Calculated properties

At the r2SCAN meta-GGA level, Ag₃Sn with gold occupying 4 out of 18 silver sites and indium occupying 1 out of 6 tin sites shows an excess volume relative to the pure elements of -5.48 %, an energy of formation ΔEf of -0.0545 eV/atom and a formation energy relative to competing phases of 0.029 eV/atom.
At the r2SCAN meta-GGA level, CuAl with 4/10 substitution of Cu atoms by Ni shows an excess volume relative to the pure elements of -2.22 %, an energy of formation ΔEf of -0.4074 eV/atom and a formation energy relative to competing phases of 0.0301 eV/atom.
According to r2SCAN meta-GGA, NiIn with Pd on 1 of 12 Ni sites and Pb on 1 of 12 In sites has an excess volume relative to the pure elements of -7.23 %, an energy of formation ΔEf of -0.225 eV/atom and a formation energy relative to competing phases of 0.0098 eV/atom.
At the r2SCAN meta-GGA level, Co₃Sn₂ with 2/8 substitution of Sn atoms by Zn shows an excess volume relative to the pure elements of -8.26 %, an energy of formation ΔEf of 0.0552 eV/atom and a formation energy relative to competing phases of 0.070 eV/atom.
According to r2SCAN meta-GGA, Cu₃Al with 4/18 substitution of Cu atoms by Co (remark: it fails the test of stability) has an excess volume relative to the pure elements of -3.95 %, an energy of formation ΔEf of -0.161 eV/atom and a formation energy relative to competing phases of 0.087 eV/atom.
According to r2SCAN meta-GGA, CuBi with 6/12 substitution of Bi atoms by Al (remark: it fails the test of stability) has an excess volume relative to the pure elements of 1.24 %, an energy of formation ΔEf of 0.0552 eV/atom and a formation energy relative to competing phases of 0.23 eV/atom.
According to r2SCAN meta-GGA, PdSb has an excess volume relative to the pure elements of -11.33 %, an energy of formation ΔEf of -84.16 kJ/mol and a formation energy relative to competing phases of -6.58 kJ/mol.
According to r2SCAN meta-GGA, Au2Al with Pd on 2 of 16 Au sites has an excess volume relative to the pure elements of -3.65 %, an energy of formation ΔEf of -0.395 eV/atom and a formation energy relative to competing phases of 0.0051 eV/atom.
According to r2SCAN meta-GGA, Ni₃Sn₄ with palladium occupying 2 out of 9 nickel sites and aluminum occupying 2 out of 12 tin sites (remark: it fails the test of stability) has an excess volume relative to the pure elements of -9.21 %, an energy of formation ΔEf of -0.326 eV/atom and a formation energy relative to competing phases of 0.056 eV/atom.
According to r2SCAN meta-GGA, Cu₃Sb has an excess volume relative to the pure elements of -11.3 %, an energy of formation ΔEf of 38.76 kJ/mol, a formation energy relative to competing phases of 38.8 kJ/mol, an E-modulus of 71.9 GPa, a bulk modulus B of 98 GPa and a shear modulus (μ) of 26 GPa.
According to r2SCAN meta-GGA, Cu₉Al₄ with 14/36 substitution of Cu atoms by Pt (remark: it fails the test of stability) has an excess volume relative to the pure elements of -2.89 %, an energy of formation ΔEf of -0.552 eV/atom and a formation energy relative to competing phases of 0.083 eV/atom.
At the r2SCAN meta-GGA level, PdSb₂ with cobalt occupying 1 out of 8 palladium sites and gallium occupying 5 out of 16 antimony sites (remark: it fails the test of stability) shows an excess volume relative to the pure elements of -6.42 %, an energy of formation ΔEf of -0.2542 eV/atom and a formation energy relative to competing phases of 0.1451 eV/atom.
According to r2SCAN meta-GGA, Ni₃Sn₄ with iron occupying 3 out of 9 nickel sites and indium occupying 5 out of 12 tin sites has an excess volume relative to the pure elements of -9.49 %, an energy of formation ΔEf of -0.120 eV/atom and a formation energy relative to competing phases of 0.047 eV/atom.
At the r2SCAN meta-GGA level, AuSn with 4/10 substitution of Au atoms by Pd shows an excess volume relative to the pure elements of -1.89 %, an energy of formation ΔEf of -0.352 eV/atom and a formation energy relative to competing phases of -0.0073 eV/atom.
According to r2SCAN meta-GGA, Ni3Sn with Pb on 1 of 6 Sn sites has an excess volume relative to the pure elements of -15.2 %, an energy of formation ΔEf of -0.1016 eV/atom and a formation energy relative to competing phases of 0.037 eV/atom.
At the r2SCAN meta-GGA level, PtAl with Pd on 4 of 12 Pt sites and Ga on 5 of 12 Al sites shows an excess volume relative to the pure elements of -10.0 %, an energy of formation ΔEf of -0.915 eV/atom and a formation energy relative to competing phases of 0.0097 eV/atom.
At the r2SCAN meta-GGA level, Fe₃Sn₂ with 4/12 substitution of Fe atoms by Co (remark: it fails the test of stability) shows an excess volume relative to the pure elements of -8.33 %, an energy of formation ΔEf of -0.00486 eV/atom and a formation energy relative to competing phases of 0.088 eV/atom.
According to r2SCAN meta-GGA, Ni3Al has an excess volume relative to the pure elements of -7.63 %, an energy of formation ΔEf of -163.6 kJ/mol and a formation energy relative to competing phases of -20.0 kJ/mol.
According to r2SCAN meta-GGA, PtGa has an excess volume relative to the pure elements of -13.7 %, an energy of formation ΔEf of -130.4 kJ/mol, a formation energy relative to competing phases of -11.0 kJ/mol, an E-modulus of 168 GPa, a bulk modulus B of 191 GPa and a shear modulus (μ) of 62 GPa.
At the r2SCAN meta-GGA level, Au₃In₂ with 2/8 substitution of In atoms by Sb shows an excess volume relative to the pure elements of 1.10 %, an energy of formation ΔEf of -0.139 eV/atom and a formation energy relative to competing phases of 0.035 eV/atom.
At the r2SCAN meta-GGA level, Cu6Sn5 with Ni on 4 of 12 Cu sites and Zn on 5 of 10 Sn sites (remark: it fails the test of stability) shows an excess volume relative to the pure elements of -0.57 %, an energy of formation ΔEf of -0.0587 eV/atom and a formation energy relative to competing phases of 0.0943 eV/atom.
At the r2SCAN meta-GGA level, Ag₉In₄ with iron occupying 7 out of 36 silver sites and antimony occupying 6 out of 16 indium sites (remark: it fails the test of stability) shows an excess volume relative to the pure elements of -6.34 %, an energy of formation ΔEf of 0.0867 eV/atom and a formation energy relative to competing phases of 0.16 eV/atom.
At the r2SCAN meta-GGA level, Ag₉In₄ with platinum occupying 14 out of 36 silver sites and bismuth occupying 2 out of 16 indium sites (remark: it fails the test of stability) shows an excess volume relative to the pure elements of -7.55 %, an energy of formation ΔEf of -0.234 eV/atom and a formation energy relative to competing phases of 0.090 eV/atom.
According to r2SCAN meta-GGA, PdSn with 2/12 substitution of Pd atoms by Cu has an excess volume relative to the pure elements of -4.97 %, an energy of formation ΔEf of -0.468 eV/atom and a formation energy relative to competing phases of 0.020 eV/atom.
At the r2SCAN meta-GGA level, CoAl with 5/10 substitution of Co atoms by Pt shows an excess volume relative to the pure elements of -9.42 %, an energy of formation ΔEf of -0.806 eV/atom and a formation energy relative to competing phases of 0.020 eV/atom.
According to r2SCAN meta-GGA, Cu6Sn5 with Au on 6 of 12 Cu sites and Zn on 5 of 10 Sn sites has an excess volume relative to the pure elements of 2.60 %, an energy of formation ΔEf of -0.107 eV/atom and a formation energy relative to competing phases of 0.040 eV/atom.
According to r2SCAN meta-GGA, Cu5Sn4 has an excess volume relative to the pure elements of -6.04 %, an energy of formation ΔEf of -25.38 kJ/mol and a formation energy relative to competing phases of 14.4 kJ/mol.
At the r2SCAN meta-GGA level, Pd₃In₇ shows an excess volume relative to the pure elements of -6.39 %, an energy of formation ΔEf of -448 kJ/mol and a formation energy relative to competing phases of -42 kJ/mol.
At the r2SCAN meta-GGA level, PdIn with 4/10 substitution of Pd atoms by Cu (remark: it fails the test of stability) shows an excess volume relative to the pure elements of -13.8 %, an energy of formation ΔEf of -0.315 eV/atom and a formation energy relative to competing phases of 0.11 eV/atom.
According to r2SCAN meta-GGA, Pd₃Sn has an excess volume relative to the pure elements of -11.4 %, an energy of formation ΔEf of -208.8 kJ/mol and a formation energy relative to competing phases of -40 kJ/mol.
At the r2SCAN meta-GGA level, Ag₃Sn with 1/6 substitution of Sn atoms by Al shows an excess volume relative to the pure elements of -4.66 %, an energy of formation ΔEf of -0.0120 eV/atom and a formation energy relative to competing phases of 0.0010 eV/atom.
According to r2SCAN meta-GGA, CuAl₂ with 6/16 substitution of Al atoms by Bi (remark: it fails the test of stability) has an excess volume relative to the pure elements of -2.31 %, an energy of formation ΔEf of 0.0841 eV/atom and a formation energy relative to competing phases of 0.2439 eV/atom.